Simulation summary

Calculations on VW2CN2 (C2) (at 5 GPa) with PBEsol+DMFT yield a linear specific heat coefficient γ of 5.916 mJ/(mol K²).

With PBEsol+DMFT, we obtain for Y₂ScFe₉ (#166) a linear specific heat coefficient γ of 309.4 mJ/(mol K²).

Calculations on Sc₅Ag₄Si₆ (#71) with r2SCAN yield an E above hull of 58 meV per atom, a cohesive energy of the solid of 4.50 eV per atom, a total DOS at the Fermi energy of 0.42 per eV per atom, a bare Sommerfeld coefficient of 14.8 mJ/(mol K²) and a ρ of 5.19 g/cc.

Calculations on Ti₂W₄MnCo (#115) ((1+1) SL) with PBEsol+DMFT yield a linear specific heat coefficient γ of 22.944 mJ/(mol K²).